Calculated properties

r2SCAN+rVV10 run on trigonal Si3N4 (10-10)/hexagonal GaN (11-20) interface finished: work of interfacial separation = 2.42 J/m², smallest cross-interface atomic separation = 1.83 Å, interface dipole = 2.17 eV
r2SCAN+rVV10 run on tetragonal Ta2Si (101)/hexagonal AlN (10-10) interface (remark: this method failed a lab check: work of separation) finished: work of interfacial separation = 2.43 J/m²
r2SCAN+rVV10 run on fcc Au (110)/lorándite TlAsS2 (10-1) interface, fit 3 (remark: this method failed a lab check: work of separation) finished: work of interfacial separation = 0.698 J/m²
r2SCAN+rVV10 run on Ti (0001) coating on WC-ended W2C (110) (ζ-Fe2N structure) (remark: this method failed its lab check) finished: work of separation (WoS) = 5.61 J/m², work of adhesion (capped at twice the metal surface energy) = 4.81 J/m², contact angle = 0 deg
r2SCAN+rVV10 run on α-Al (100)/orthorhombic SrCaSn (101) interface, fit 3 (remark: this method failed a lab check: work of separation) finished: work of interfacial separation = 1.27 J/m²
r2SCAN+rVV10 run on tetragonal Zr5Te4 (110)/tetragonal CoPt (001) interface finished: work of interfacial separation = 2.26 J/m², smallest cross-interface atomic separation = 2.59 Å, Φ(Zr5Te4) − Φ(CoPt) = -1.67 eV
r2SCAN+rVV10 run on orthorhombic Ag2SiO3 (001)/orthorhombic Ba2ZnAs2 (010) interface finished: work of interfacial separation = 2.02 J/m², smallest cross-interface atomic separation = 2.44 Å, interface dipole = 1.21 eV
r2SCAN+rVV10 run on P-31c Ti6O(0001) on P63/mmc MoS2(0001) (remark: this method failed a lab check: work of separation) finished: work of interfacial separation = 2.12 J/m²